HSE06 gives monoclinic SrAu2S4O16 [C2/m, #12] a calculated minimum direct band gap of 3.62 eV, a calculated band gap with SOC of 3.68 eV and a calculated direct band gap with SOC of 3.69 eV. r2SCAN gives hexagonal Sc3IrGa3Ge2 (scandium iridium gallium germanide) [P-62m, #189] an avg. Bader charge (Sc) of 1.54 e, an avg. Bader charge (Ir) of -1.83 e, an avg. Bader charge (Ga) of 0.10 e and an avg. Bader charge (Ge) of -1.55 e. r2SCAN gives orthorhombic Pb2HfGeO8 [Cmm2, #35] (remark: doubtful) an orientationally averaged electronic relative permittivity ε_r,∞ of 5.553 and an isotropically averaged refractive index n(λ → ∞) of 2.357. r2SCAN+SOC gives Hg2BrF [Cm] an energy separation of the spin-split valence bands of 15 meV, a linear-in-k valence-band spin-splitting parameter of 0.16 eV Å, a spin splitting of the conduction band of 20 meV and a conduction-band spin-splitting coefficient α of 0.28 eV Å. Stillinger-Weber (force field) predicts that rhombohedral Zn4HgS2Te3 [R3m, #160] has a lowest optical phonon frequency at Γ (imaginary shown as negative) of 32.56 cm-1. r2SCAN predicts that tetragonal Cu2LiSbS4 [I-42m, #121] has a ρ of 3.967 g/cm3, an average nearest-neighbour interatomic distance of 2.326 Å, an a of 5.490 Å, a cell length c of 10.67 Å, an average nearest-neighbor distance around Cu (CN = 4) of 2.295 Å and an average nearest-neighbor distance around Li (CN = 4) of 2.436 Å. r2SCAN gives hexagonal ZrP a C11 of 220 GPa, a C12 of 93.5 GPa, a C13 of 99.0 GPa, a C33 of 263 GPa and a C44 of 125 GPa. r2SCAN+rVV10 predicts that monoclinic OsSe2Br12 [C2/m, #12] has a main component V_zz of the EFG tensor at Se of -13.1 ×10²¹ V/m² and an asymmetry parameter of the electric field gradient at Se of 0.07.